{"compound": "Co4Sc4Ge7", "space_group": "I4/mmm, No. 139", "method": "r2SCAN", "magnetization M [μB/atom]": 0.00}
{"compound": "AgNaF3", "space_group": "P21/c, No. 14", "method": "r2SCAN", "magnetization M [μB/atom]": 0.00}
{"compound": "OsHo3O7", "space_group": "C2221, No. 20", "method": "r2SCAN", "remark": "4f moments left out", "magnetization M [μB/atom]": 0.00}
{"compound": "rutile VO2", "space_group": "P42/mnm, No. 136", "method": "vdW-DF", "magnetization M [μB/atom]": 0.33}
{"compound": "LiCrGeO4", "space_group": "Imma", "method": "r2SCAN", "magnetization M [μB/atom]": 0.00}
{"compound": "ZnPt5Ti4", "space_group": "P4/mmm, No. 123", "method": "r2SCAN", "magnetization M [μB/atom]": 0.00}
{"compound": "WLaBa2O6", "space_group": "P4/mnc, No. 128", "method": "r2SCAN", "remark": "the magnetic order is undecided", "magnetization M [μB/atom]": 0.00}
{"compound": "InGaGe2Te", "space_group": "C2221", "method": "r2SCAN+rVV10", "magnetization M [μB/atom]": 0.00}
{"compound": "CaC2-type KO2", "method": "revPBE", "magnetization M [μB/atom]": 0.33}
{"compound": "ordered CeGa0.5Al2.5", "space_group": "Amm2, No. 38", "method": "r2SCAN", "magnetization M [μB/atom]": 0.00}
{"compound": "WInO2", "space_group": "R-3m, No. 166", "method": "r2SCAN", "magnetization M [μB/atom]": 0.00}
{"compound": "Ga7ZnMo2", "space_group": "R-3m, No. 166", "method": "r2SCAN", "remark": "the magnetic order is undecided", "magnetization M [μB/atom]": 0.04}
{"compound": "AuPtCl4", "space_group": "P-1, No. 2", "method": "r2SCAN+rVV10", "magnetization M [μB/atom]": 0.00}
{"compound": "Al9Fe3Si", "space_group": "P63/mmc, No. 194", "method": "r2SCAN", "magnetization M [μB/atom]": 0.00}
{"compound": "Al2Y6N", "space_group": "Fm-3m, No. 225", "method": "r2SCAN", "magnetization M [μB/atom]": 0.00}
{"compound": "Ni6Pt5", "space_group": "P1", "method": "r2SCAN", "magnetization M [μB/atom]": 0.63}